When Al5As3Se3 (Cm) (carriers: holes) is calculated with PBEsol, with the gap widened to HSE06's, the ε∞ (scissor-corrected to the HSE06 gap) is 6.8 and the static permittivity εs (HSE06-corrected band gap) is 9.5.
When LiAlTe2 (I-42d) is calculated with PBEsol, with the gap widened to HSE06's, the ε∞ (scissor-corrected to the HSE06 gap) is 5.5 and the static permittivity εs (HSE06-corrected band gap) is 7.7.
When 2H-SiC (carriers: electrons) is calculated with PBEsol, with the gap widened to HSE06's, the ε∞ (scissor-corrected to the HSE06 gap) is 6.4 and the static permittivity εs (HSE06-corrected band gap) is 9.8.
We ran PBEsol, with the gap widened to HSE06's on SrTiN2 (P4/nmm) and found that its ε∞ (scissor-corrected to the HSE06 gap) is 7.1 and its static permittivity εs (HSE06-corrected band gap) is 31.7.
We ran PBEsol, with the gap widened to HSE06's on AgMg2AlTe4 (I-42m) (carriers: holes) and found that its ε∞ (scissor-corrected to the HSE06 gap) is 6.0 and its static permittivity εs (HSE06-corrected band gap) is 8.3.